First-principles data

Crystal, Symmetry, Case, Theory, Remark, Result
LiC2O2, "C2/m, no. 12", -, HISS, -, lowest q = 0 optical phonon frequency ν_opt (minus sign if imaginary) 93.67 cm^-1
Ag2BeSiS4, "I-4, no. 82", -, r2SCAN, -, "lowest q = 0 optical phonon frequency ν_opt (minus sign if imaginary) 39.13 cm^-1; lattice thermal conductivity (κ_xx + κ_yy + κ_zz)/3 at 300 K 1.497 W m-1 K-1; lattice thermal conductivity perpendicular to the c axis at 300 K 1.587 W m-1 K-1; lattice thermal conductivity κ_L along c at 300 K 1.317 W m-1 K-1; isotopically pure lattice thermal conductivity κ_pure at 300 K, averaged over x, y and z 1.503 W m-1 K-1"
TiHf2S2Se4, "P3m1, no. 156", "biaxial ε_∥ = -4.5%, (0001) plane", r²SCAN+D3(BJ), -, lowest q = 0 optical phonon frequency ν_opt (minus sign if imaginary) 20.47 cm^-1
Nb2TaTiGe2, "P4mm, no. 99", -, r2SCAN, -, lowest q = 0 optical phonon frequency ν_opt (minus sign if imaginary) 64.34 cm^-1
AlGa3P3N, "R3m, no. 160", -, PBEsol, -, lowest q = 0 optical phonon frequency ν_opt (minus sign if imaginary) 65.94 cm^-1
NiCoZr2, "P2_1/m, no. 11", pressure: 8 GPa, PET-OMAD-S (machine-learned potential), -, lowest q = 0 optical phonon frequency ν_opt (minus sign if imaginary) 110.7 cm^-1
Zn2LiNaRb2O4, "Cm, no. 8", -, PBEsol, -, lowest q = 0 optical phonon frequency ν_opt (minus sign if imaginary) 51.33 cm^-1; mean electronic dielectric constant ε_∞ 3.632; polarization-averaged long-wavelength refractive index 1.906
CoRh, Amm2, -, r2SCAN, doubtful, lowest q = 0 optical phonon frequency ν_opt (minus sign if imaginary) 138.6 cm^-1
Mg2BN2Br, C2/c, at 4 GPa, r2SCAN, -, lowest q = 0 optical phonon frequency ν_opt (minus sign if imaginary) 69.75 cm^-1; mean electronic dielectric constant ε_∞ 3.566; polarization-averaged long-wavelength refractive index 1.888
SnMgAu2Sr, "I-4m2, no. 119", -, PET-MAD-S 1.6 (machine-learned potential), -, lowest q = 0 optical phonon frequency ν_opt (minus sign if imaginary) 60.63 cm^-1
CaPdAuGa2, I-4m2, -, PET-OMat-S (machine-learned potential), -, lowest q = 0 optical phonon frequency ν_opt (minus sign if imaginary) 36.86 cm^-1
CoSi, "Pnma, no. 62", "biaxial ε_∥ = -1.2%, (001) plane", HSE06, -, lowest q = 0 optical phonon frequency ν_opt (minus sign if imaginary) 138.8 cm^-1